Simulation summary

HSE06+D3 gives In2Te2BrI in Cm a volume of the conventional unit cell of 473.8 Å³, a number of formula units Z of 2 and a volume per atom of 39.48 Å³.
r2SCAN meta-GGA gives CrMoRu6Al4 in Amm2 a volume of the conventional unit cell (Z = 2) of 324.4 Å³.
vdW-DF-cx predicts that GaRu2Ti3 in P4/mmm has a volume of the conventional unit cell of 87.27 Å³ and a number of atoms in the cell of 6.
r2SCAN meta-GGA predicts that Sn2InAg in P4/mmm has a volume of the conventional unit cell of 97.39 Å³, a number of atoms in the cell of 4 and a volume per atom of 24.35 Å³.
rev-vdW-DF2 gives Mo3TiS5Te3 in P3m1 a volume of the conventional unit cell of 245.1 Å³ and a number of atoms in the cell of 12.
DFT-LDA predicts that Sn2Si3C4Ge in R3m has a volume of the conventional unit cell (hexagonal axes) of 417.2 Å³ and a number of formula units Z of 3.
HSE06 hybrid DFT gives Sn2MoO6 in P42/mnm a volume of the conventional unit cell of 212.6 Å³ and a number of formula units Z of 2.
MACE-MPA-0 (machine-learned potential) predicts that MoP2 in Pa-3 has a volume of the conventional unit cell (12 atoms) of 217.6 Å³.
PET-OMAD-S (machine-learned potential) predicts that ordered In0.5Ga0.5As in P3m1 has a volume of the conventional unit cell of 204.1 Å³, a number of atoms in the cell of 8 and a volume per atom of 25.51 Å³.
r2SCAN meta-GGA gives AgSr4 in I4/m a volume of the conventional unit cell (Z = 2) of 450.3 Å³.
r2SCAN meta-GGA gives ordered In0.5Ga0.375Al0.125N in P3m1 a volume of the conventional unit cell of 213.9 Å³ and a number of atoms in the cell of 16.
SevenNet-l3i5 (machine-learned potential) predicts that HgCd3Se4 in Pmm2 has a volume of the conventional unit cell of 241.4 Å³ and a number of formula units Z of 1.
PET-OMAD-S (machine-learned potential) predicts that Zn4HfMg in P6/mmm has a volume of the conventional unit cell (Z = 1) of 97.68 Å³ and a volume per atom of 16.28 Å³.
MACE-MPA-0 (machine-learned potential) predicts that PtBa4P in P2/m has a volume of the conventional unit cell of 293.1 Å³ and a number of atoms in the cell of 6.
HSE06 hybrid DFT predicts that Al2Cu3Ta in P6_3/mmc has a volume of the conventional unit cell of 166.1 Å³ and a number of atoms in the cell of 12.
r2SCAN meta-GGA predicts that IrMn2Hf3 in P4/mmm has a volume of the conventional unit cell (Z = 1) of 96.96 Å³.
r2SCAN+D3(BJ) gives PtHfS2Se2 in P3m1 a volume of the conventional unit cell (6 atoms) of 131.9 Å³.
DFT (PBEsol) predicts that Li2AlBSe4 in I-4 has a volume of the conventional unit cell of 323.7 Å³ and a number of atoms in the cell of 16.
DFT (PBEsol) gives CaC2 in P4_2/mnm a volume of the conventional unit cell (6 atoms) of 101.0 Å³.
DFT (PBE) predicts that RbI in I4/mcm has a volume of the conventional unit cell of 1164 Å³ and a number of atoms in the cell of 16.
SevenNet-l3i5 (machine-learned potential) gives ZnAuPdNi in Pmmm a volume of the conventional unit cell (4 atoms) of 58.61 Å³.
DFT-LDA gives Ge2S3Se in R-3m a volume of the conventional unit cell (hexagonal axes) of 695.6 Å³ and a number of atoms in the cell of 36.
r2SCAN+D4 predicts that scheelite-type ZrGeO4 has a volume of the conventional unit cell (Z = 4) of 250.1 Å³.
HSE06 hybrid DFT predicts that PdFe2NbTi2 in I4/mmm has a volume of the conventional unit cell of 333.1 Å³, a number of atoms in the cell of 24 and a volume per atom of 13.88 Å³.